compound	space group	functional	result
trigonal BiHfIrO6	P-31c, trigonal	DFT-r2SCAN	principal EFG component Vzz at the Bi site -8.91 ×10²¹ V/m²; (Vxx − Vyy)/Vzz at the Bi site 0.00; magnitude of the Bi quadrupole coupling constant 91.0 MHz; highest NQR transition frequency for Bi 15.2 MHz; (Vxx − Vyy)/Vzz at the Hf site 0.00
triclinic CuAg2Zn9	P-1, triclinic	DFT-r2SCAN	principal EFG component Vzz at the Cu site 2.50 ×10²¹ V/m²; (Vxx − Vyy)/Vzz at the Cu site 0.77; magnitude of the Cu quadrupole coupling constant 13.3 MHz; highest NQR transition frequency for Cu 7.28 MHz; principal EFG component Vzz at the Ag site 4.04 ×10²¹ V/m²; (Vxx − Vyy)/Vzz at the Ag site 0.65